Calculated properties

a-B<sub>0.116</sub>C<sub>0.884</sub>:H (14 at.% H, 1.926 g/cm3) | r2SCAN+rVV10 (remark: a learned potential made the glass) | Cahill-Pohl minimum thermal conductivity at 300 K: 1.8 W/(m K) | Cahill-Pohl minimum thermal conductivity at high temperature: 3.0 W/(m K) | longitudinal speed of sound: 10.7 km/s | transverse speed of sound: 6.13 km/s
Ca<sub>3</sub>Zr<sub>2</sub>O<sub>7</sub> (space group Cmcm, No. 63) | an optimally tuned hybrid (PBE-based, with a spin-orbit correction) | theoretical excess of the least direct gap over the band gap, by the optimally tuned hybrid: 0.00 eV
La2Te5 (space group Cmcm) | r2SCAN+rVV10 | elastic constant (C44): 17.6 GPa | elastic constant (C55): 43.1 GPa | elastic constant (C66): 17.9 GPa
Rh<sub>3</sub>PtSn<sub>4</sub> (space group Pm, No. 6) | r²SCAN | reflectance (450 nm): 48 % | reflectance (550 nm): 54 % | reflectance (633 nm): 57 % | reflectance (650 nm): 57 %
CsNaTiO<sub>3</sub> (space group Cmcm, No. 63), Na-on-Cs antisite (Na<sub>Cs</sub>), in the growth that favours it most | r2SCAN with HSE06 band edges | formation energy with Fermi level in mid gap: 0.49 eV
TlGdZnSe3 (space group Cmcm) | r2SCAN+rVV10 shifted to the HSE06 gap | refractive index at 589 nm (along a): 2.90 | refractive index at 589 nm (along b): 2.83 | refractive index at 589 nm (along c): 2.84
Zn<sub>2</sub>Nb<sub>2</sub>Te<sub>5</sub> (space group P1, No. 1) | r2SCAN+rVV10 | largest atomic moment: 1.09 μB | magnetisation: 0.00 T | size of the spin polarisation at Fermi level: 0.00 %
Cu2MoSe4 (space group P-42m) | r2SCAN+rVV10 | mean phonon frequency (Cu): 153 cm-1 | mean phonon frequency (Mo): 240 cm-1 | mean phonon frequency (Se): 157 cm-1